crystal & method & remark & result \\
\hline
HfNi₂Ga/ZnSe (110) & r²SCAN with HSE06 band edges & this method failed its lab check & electron injection barrier 0.89 eV; hole injection barrier 1.40 eV \\
cubic Rb₂Se (111) covered by cubic Yb (111) & r²SCAN+rVV10 with HSE06 band edges & this method failed a lab check: a barrier's change between two metals on one substrate & electron injection barrier -0.0566 eV; hole injection barrier 2.69 eV \\
amorphous Nb0.6Sc0.4O2.1 on 4H-SiC & r²SCAN with hybrid band edges & a learned potential made the glass; this method failed a lab check: barrier for electrons & conduction band offset (insulator relative to the semiconductor) -0.208 eV \\
a-La₀.₆Zn₀.₄O₁.₃ gate dielectric on GaN & r²SCAN with hybrid band edges & a learned potential made the glass; this method failed a lab check: barrier for electrons & conduction band offset (insulator relative to the semiconductor) 0.788 eV \\
cubic ZnGa₂O₄ (100) covered by L21 Co₂FeAl (100) & r²SCAN+rVV10 with HSE06 band edges & this method failed a lab check: a barrier's change between two metals on one substrate & electron injection barrier 1.14 eV; hole injection barrier 3.28 eV \\
cubic InP (100) covered by cubic ScAs (100) & r²SCAN+rVV10 with HSE06 band edges & this method failed a lab check: a barrier's change between two metals on one substrate & electron injection barrier 0.866 eV; hole injection barrier 0.516 eV \\
pyrochlore Gd₂Ti₂O₇ (110) covered by rhombohedral Ni₃Se₂ (01-12) & r²SCAN+rVV10 with HSE06 band edges & this method failed a lab check: a barrier's change between two metals on one substrate; 4f levels left out & electron injection barrier 1.64 eV; hole injection barrier 2.85 eV \\
ZrOs on AlGaN2(000-1) & r²SCAN with HSE06 band edges & this method failed its lab check & electron injection barrier 2.06 eV; hole injection barrier 2.12 eV \\
orthorhombic ZnGeN₂ (010) covered by hexagonal BaAg₅ (11-21) & r²SCAN+rVV10 with HSE06 band edges & this method failed a lab check: a barrier's change between two metals on one substrate & electron injection barrier 1.50 eV; hole injection barrier 1.76 eV \\
orthorhombic ScAlN₂ (010) [wurtzite (10-10)] covered by tetragonal NbPd₃ (112) & r²SCAN+rVV10 with HSE06 band edges & this method failed a lab check: a barrier's change between two metals on one substrate & electron injection barrier 1.85 eV; hole injection barrier 2.36 eV \\
a-ZrO₁.₄₅N₀.₃₆ gate dielectric on GaN & r²SCAN with hybrid band edges & a learned potential made the glass; this method failed a lab check: barrier for electrons & conduction band offset (insulator relative to the semiconductor) 0.786 eV \\
cubic SiGe (110) covered by MAX-phase Ti₂AlN (0001) & r²SCAN+rVV10 with HSE06 band edges & this method failed a lab check: a barrier's change between two metals on one substrate & electron injection barrier 0.647 eV; hole injection barrier 0.361 eV \\